First-principles data

## TaW3Si8 [No. 12]
PET-MAD-S 1.6 (machine-learned potential) results
cell volume V (24 atoms): 325.6 Å³

## BaSr2ZrAl2O9 [P-3m1]
r2SCAN results
unit cell volume (Z = 1): 184.5 Å³
volume per atom: 12.30 Å³

## PdLi8 [I4/mmm]
SG4 results
cell volume (Z = 2): 311.2 Å³

## SrCa2H4Te [P3m1]
r2SCAN results
volume of the conventional unit cell (8 atoms): 155.8 Å³
volume per atom: 19.47 Å³

## Sr2InReO6 [No. 14]
r2SCAN results
unit cell volume (20 atoms): 264.0 Å³

## Ta2Cl [C2/m]
PET-MAD-S 1.6 (machine-learned potential) results
unit cell volume (Z = 2): 103.3 Å³
volume per atom: 17.21 Å³

## Mo6C5 [No. 12]
PBE results
conventional cell volume (22 atoms): 251.1 Å³
volume per atom: 11.42 Å³

## RhNi5Cu4 [P4/mmm]
PET-OMat-S (machine-learned potential) results
volume of the unit cell: 115.1 Å³
number of formula units Z: 1

## AlTaO4 [I41/a]
PBEsol results
unit cell volume: 229.2 Å³
number of atoms in the cell: 24
volume per atom: 9.550 Å³

## L10 platinum manganese
OFR2 results
unit-cell volume (Z = 1): 28.34 Å³

## PtPdTe4 [P21/c]
r2SCAN+rVV10 results
cell volume V (Z = 2): 290.5 Å³

## Mo4Al3Pt [Cmm2]
PET-OMat-S (machine-learned potential) results
unit-cell volume (16 atoms): 245.6 Å³
volume per atom: 15.35 Å³

## α-cadmium arsenide [No. 142]
r2SCAN+D4 results
volume of the unit cell: 4096 Å³
number of formula units Z: 32

## AlSb (aluminum antimonide) [No. 216]
LAK results
unit cell volume (Z = 4): 246.6 Å³
volume per atom: 30.83 Å³

## FeBSe3 [No. 58]
r2SCAN+rVV10 results
unit cell volume: 314.4 Å³
number of formula units Z: 4
volume per atom: 15.72 Å³

## Mg10In6Ga [P-31m]
r2SCAN results
volume of the conventional unit cell: 388.8 Å³
number of formula units Z: 1
volume per atom: 22.87 Å³